Calculated properties

Q: What does DFT (r2SCAN) give for Sc3NiSn2 (Pnma)?
A: The Ni–Sn nearest-neighbor distance is 2.60 Å and the Sc–Ni nearest-neighbor distance is 2.73 Å.

Q: What does DFT (r2SCAN) give for ordered Sr0.5Ca0.5Ni2 (F-43m) (remark: metallic, and in good metals electrons carry most of the heat)?
A: The Pugh's ratio B/G is 2.43, the longitudinal sound velocity is 4.70 km/s, the transverse elastic wave velocity vt is 2.43 km/s, the mean sound speed is 2.72 km/s, the Debye temperature (ΘD) is 322 K and the minimum lattice contribution to the thermal conductivity is 0.84 W/(m K).

Q: What does r2SCAN + spin-orbit coupling give for free holes in MgNa4Si2Se6 (C2)?
A: The thermopower S with 1e+18 carriers/cm³ at 300 K is 656 uV/K, the thermopower S with 1e+19 carriers/cm³ at 300 K is 458 uV/K, the thermopower S with 1e+20 carriers/cm³ at 300 K is 267 uV/K and the thermopower S with 1e+21 carriers/cm³ at 300 K is 102 uV/K.

Task: estimate the r2SCAN+rVV10 result for BeO(11-20) on Mg2Si(110), fit 2.
Answer: W_sep 0.313 J/m^2, shortest interatomic distance across the interface 2.37 Å and interface dipole -0.760 eV

Task: estimate the r2SCAN+rVV10 result for CdK3Br5 (I4/mcm).
Answer: ΔE_hull 47 meV per atom, atomization energy per atom 2.92 eV/atom and calculated density 3.59 g/cc

Task: estimate the r2SCAN+U result for CrF3 (P4/mbm).
Answer: maximum spin moment within an atomic sphere 2.39 μB and energy by which the best altermagnetic configuration is favored over the best non-altermagnetic one -19 meV per magnetic atom
When CrF3 (rhombohedral VF3 type, R-3c) is measured, the ordered moment is 3 μB (for Cr, neutron diffraction).

Q: What does DFT (r2SCAN) give for Sc15RbO4 (P-6m2)?
A: The volume is 19.9 Å³ per atom.

Q: What does r2SCAN+U give for FeCo3Li3O8 (C2/m)?
A: The electron DOS effective mass is 2.7 m0, the effective density of states for electrons at T = 300 K is 1.1e+20 cm^-3, the ΔE to next CB (same spin) is 0.21 eV, the mh is 4.4 m0, the valence band DOS mass is 7.9 m0 and the effective density of states at the valence band edge at 300 K is 5.5e+20 cm^-3.

Q: What does DFT (r2SCAN) give for Ni13Zn3 (Amm2)?
A: The product of resistivity and electron mean free path along the least favourable axis is 10.5 ×10⁻¹⁶ Ω m² and the transport spin polarisation is 75 %.

Q: What does r2SCAN+U give for ReTi5O12 (P2/c)?
A: The E_form is -2.98 eV/atom.

Q: What does DFT (r2SCAN) give for ordered K1.5Li0.5BeH4 (P-3m1)?
A: The mh (∥ ab) is 4.1 m0 and the c-axis hole effective mass is 0.91 m0.

Task: estimate the DFT (r2SCAN) result for Sc2InAlC (P4/mmm).
Answer: E_form -0.58 eV/atom